{"compound": "Si₁₇N₂₁", "space_group": "C2/m, No. 12", "method": "DFT-r2SCAN", "conventional cell volume (Z = 4) [Å³]": 1680}
{"compound": "GaSn₃", "space_group": "Pm-3m, No. 221", "method": "vdW-DF3-opt1", "conventional cell volume (Z = 1) [Å³]": 100.4, "volume per atom [Å³]": 25.11}
{"compound": "VSn2Se6", "space_group": "P-3m1", "method": "rev-vdW-DF2", "conventional cell volume [Å³]": 217.2, "number of atoms in the cell": 9}
{"compound": "GaHg₂LiTe₄", "space_group": "I-4, No. 82", "method": "DFT-HSE06", "conventional cell volume (16 atoms) [Å³]": 517.1}
{"compound": "Pd₃Li₂SO₈", "space_group": "R-3m, No. 166", "method": "r2SCAN+rVV10", "conventional cell volume (hexagonal axes, 42 atoms) [Å³]": 455.6}
{"compound": "Ta₃W", "space_group": "P4/mmm, No. 123", "method": "EAM (force field)", "conventional cell volume [Å³]": 69.38, "number of atoms in the cell": 4}
{"compound": "CuAgZr₂Si₄", "space_group": "P-4m2, No. 115", "method": "DFT-PBEsol", "conventional cell volume (Z = 1) [Å³]": 126.7}
{"compound": "CdTlSbBr₆", "space_group": "P312, No. 149", "method": "MACE-MPA-0+D3(BJ) (machine-learned potential)", "conventional cell volume [Å³]": 332.0, "number of formula units Z": 1}
{"compound": "Bi₃Ca", "space_group": "P6₃/mmc, No. 194", "method": "DFT-r2SCAN", "conventional cell volume (8 atoms) [Å³]": 250.8}
{"compound": "CsLiGe2", "space_group": "Fd-3m", "method": "DFT-r2SCAN", "conventional cell volume [Å³]": 2006, "number of formula units Z": 16, "volume per atom [Å³]": 31.35}
{"compound": "NiIn₂Co₅", "space_group": "Cm, No. 8", "method": "SevenNet-l3i5 (machine-learned potential)", "conventional cell volume (Z = 2) [Å³]": 223.3, "volume per atom [Å³]": 13.95}
{"compound": "SrGe2", "space_group": "P-3m1", "method": "DFT-r2SCAN", "conventional cell volume [Å³]": 76.11, "number of formula units Z": 1}